CuCd3Cl8 [C2/m]; r²SCAN+U+rVV10; total magnetic moment: 0.00 μB/formula unit
Na3YBi2 [P-3m1]; r²SCAN; M_tot: 0.00 μB per formula unit